Calculations on B4 magnesium selenide with r²SCAN and r²SCAN+rVV10 (remark: signs depend on the cell's orientation) yield an electronic EO coefficient r33^el of -0.29 pm/V, an electronic EO coefficient r13^el of 0.35 pm/V and an electronic EO coefficient r51^el of 0.34 pm/V.

Calculations on rhombohedral thallium iodate in R3m with r2SCAN (remark: signs depend on the cell's orientation) yield an electronic EO coefficient r33^el of 1.76 pm/V, an electronic EO coefficient r51^el of 1.01 pm/V, an electronic EO coefficient r22^el of -0.53 pm/V and an electronic EO coefficient r13^el of 0.86 pm/V.

Calculations on Ba2YInSe5 in Cmc21 with r²SCAN and r²SCAN+rVV10 (remark: signs depend on the cell's orientation) yield an electronic EO coefficient r51^el of 2.19 pm/V, an electronic EO coefficient r13^el of 2.09 pm/V, an electronic EO coefficient r23^el of -0.48 pm/V, an electronic EO coefficient r42^el of -0.47 pm/V and an electronic EO coefficient r33^el of -0.28 pm/V.

With r2SCAN, we obtain for stillwellite-type PrGeBO₅ in P3₁ (remark: signs depend on the cell's orientation) an electronic EO coefficient r22^el of -0.21 pm/V, an electronic EO coefficient r51^el of -0.20 pm/V, an electronic EO coefficient r33^el of 0.32 pm/V, an electronic EO coefficient r11^el of -0.36 pm/V, an electronic EO coefficient r41^el of 0.00 pm/V and an electronic EO coefficient r13^el of -0.21 pm/V.